First-principles data

r²SCAN run on ZrPtZn in P6̄2m (remark: metallic, and in good metals electrons carry most of the heat) finished: B/G ratio = 3.25, vl = 4.48 km s⁻¹, shear-wave speed cs = 2.09 km s⁻¹, mean sound speed = 2.36 km s⁻¹, Debye temp. = 271 K, minimum lattice thermal conductivity κ_min = 0.72 W/mK
r²SCAN run on MgRhPtAl in F4̄3m (remark: metallic, and in good metals electrons carry most of the heat) finished: B/G ratio = 4.55, vl = 4.70 km s⁻¹, shear-wave speed cs = 1.94 km s⁻¹, mean sound speed = 2.19 km s⁻¹, Debye temp. = 270 K, minimum lattice thermal conductivity κ_min = 0.82 W/mK
r²SCAN run on Sc₄SiTe₃ in I4/mmm (remark: metallic, and in good metals electrons carry most of the heat) finished: B/G ratio = 1.64, vl = 4.94 km s⁻¹, shear-wave speed cs = 2.87 km s⁻¹, mean sound speed = 3.18 km s⁻¹, Debye temp. = 326 K, minimum lattice thermal conductivity κ_min = 0.71 W/mK
r²SCAN run on CrFe₃Al₂ in Cmmm (remark: metallic, and in good metals electrons carry most of the heat) finished: B/G ratio = 1.79, vl = 6.21 km s⁻¹, shear-wave speed cs = 3.52 km s⁻¹, mean sound speed = 3.91 km s⁻¹, Debye temp. = 507 K, minimum lattice thermal conductivity κ_min = 1.4 W/mK
r²SCAN run on lapieite (CuNiSbS₃) finished: B/G ratio = 2.07, vl = 4.25 km s⁻¹, shear-wave speed cs = 2.30 km s⁻¹, mean sound speed = 2.57 km s⁻¹, Debye temp. = 288 K, minimum lattice thermal conductivity κ_min = 0.70 W/mK
r2SCAN+U run on Sr₄CoMn₂O₉ in P1 finished: B/G ratio = 1.83, vl = 6.20 km s⁻¹, shear-wave speed cs = 3.48 km s⁻¹, mean sound speed = 3.88 km s⁻¹, Debye temp. = 492 K, minimum lattice thermal conductivity κ_min = 1.3 W/mK
r²SCAN run on SrIrGaAl₃ in Pmma (remark: metallic, and in good metals electrons carry most of the heat) finished: B/G ratio = 1.44, vl = 4.74 km s⁻¹, shear-wave speed cs = 2.85 km s⁻¹, mean sound speed = 3.15 km s⁻¹, Debye temp. = 347 K, minimum lattice thermal conductivity κ_min = 0.80 W/mK
r²SCAN run on Y₂FeIrAl₄ in Amm2 (remark: metallic, and in good metals electrons carry most of the heat) finished: B/G ratio = 1.92, vl = 5.20 km s⁻¹, shear-wave speed cs = 2.88 km s⁻¹, mean sound speed = 3.21 km s⁻¹, Debye temp. = 360 K, minimum lattice thermal conductivity κ_min = 0.86 W/mK
r²SCAN run on ScTi₃Pd₁₂ in P4/mmm (remark: metallic, and in good metals electrons carry most of the heat) finished: B/G ratio = 2.03, vl = 5.53 km s⁻¹, shear-wave speed cs = 3.01 km s⁻¹, mean sound speed = 3.36 km s⁻¹, Debye temp. = 406 K, minimum lattice thermal conductivity κ_min = 1.1 W/mK
r²SCAN run on ScMn₆AlGe₅ in P6̄m2 (remark: metallic, and in good metals electrons carry most of the heat) finished: B/G ratio = 1.22, vl = 5.63 km s⁻¹, shear-wave speed cs = 3.52 km s⁻¹, mean sound speed = 3.88 km s⁻¹, Debye temp. = 472 K, minimum lattice thermal conductivity κ_min = 1.2 W/mK
r²SCAN run on MgZrNi₂Bi₂ in I4̄2d finished: B/G ratio = 1.71, vl = 4.40 km s⁻¹, shear-wave speed cs = 2.52 km s⁻¹, mean sound speed = 2.80 km s⁻¹, Debye temp. = 307 K, minimum lattice thermal conductivity κ_min = 0.71 W/mK
r²SCAN run on Rb2IrF6 in P-3m1 finished: B/G ratio = 2.21, vl = 2.97 km s⁻¹, shear-wave speed cs = 1.58 km s⁻¹, mean sound speed = 1.76 km s⁻¹, Debye temp. = 207 K, minimum lattice thermal conductivity κ_min = 0.53 W/mK